Simulation summary

Formula, Space group, Functional, Remark, Result
Pd2Pt3Ag, P-3m1, DFT-r2SCAN, -, mean local plus induced spin moment per Pd atom 0.50 μ_B
EuAg4In8 intermetallic, "I4/mmm, No. 139", r2SCAN+U, -, mean local plus induced spin moment per Eu atom 7.11 μ_B
cesium lead manganese bromide (Cs2PbMnBr6), "P-3m1, No. 164", r2SCAN+U+rVV10, -, mean local plus induced spin moment per Mn atom 5 μ_B
SrIrF6, R-3, DFT-r2SCAN, -, mean local plus induced spin moment per Ir atom 1 μ_B
Ni3S3SeV, "R3m, No. 160", DFT-r2SCAN, -, mean local plus induced spin moment per Ni atom 0.97 μ_B
barium iron fluoride (BaFe2F8), "C2, No. 5", r2SCAN+U, -, mean local plus induced spin moment per Fe atom 5 μ_B
C4H13N3NiO6V2, "P-1, No. 2", r2SCAN+rVV10, -, mean local plus induced spin moment per Ni atom 2 μ_B
magnesium vanadium chloride (Mg2VCl6), "C2/m, No. 12", r2SCAN+U+rVV10, -, mean local plus induced spin moment per V atom 3 μ_B
barium strontium rhenium oxide (Ba2SrReO6), "R-3, No. 148", DFT-r2SCAN, -, mean local plus induced spin moment per Re atom 1 μ_B
CoMo2O10Sb2, "C2/c, No. 15", r2SCAN+U, -, mean local plus induced spin moment per Co atom 3 μ_B
cesium technetium fluoride (CsTc2F11), "Ibam, No. 72", DFT-r2SCAN, -, mean local plus induced spin moment per Tc atom 2 μ_B
YMn3(BO3)4, R3, r2SCAN+U, -, mean local plus induced spin moment per Mn atom 4 μ_B
europium tin iodide (EuSnI4), "P2/m, No. 10", r2SCAN+U, -, mean local plus induced spin moment per Eu atom 6.96 μ_B
Rb3In3RuO8, R-3m, DFT-r2SCAN, -, mean local plus induced spin moment per Ru atom 2 μ_B
F6FeHHg, "P1, No. 1", r2SCAN+U, "Some of its fitted couplings may be false, so none of these values can be relied on", mean local plus induced spin moment per Fe atom 5 μ_B
Nb4FeCo, I422, DFT-r2SCAN, "The state that began with all its spins parallel has moments of quite other sizes, and lies 21 meV per spin above this order in r2SCAN, which is far less than in the model. So its spins don't follow the model, and none of these values can be relied on", mean local plus induced spin moment per Fe atom 1.35 μ_B; mean local plus induced spin moment per Co atom 0.54 μ_B
cesium gadolinium zinc selenide (CsGdZnSe3), "Cmcm, No. 63", r2SCAN+rVV10, -, mean local plus induced spin moment per Gd atom 7 μ_B
F2HMn2O3P, "Pnma, No. 62", r2SCAN+U, -, mean local plus induced spin moment per Mn atom 5 μ_B
monoclinic FeLi2O8S2, -, r2SCAN+U, -, mean local plus induced spin moment per Fe atom 4 μ_B
TaCrAl intermetallic, "Imma, No. 74", DFT-r2SCAN, "With all its spins parallel, the crystal lies 161 meV per spin above this order in r2SCAN, which is far less than in the model. So its spins don't follow the model, and none of these values can be relied on", mean local plus induced spin moment per Cr atom 2 μ_B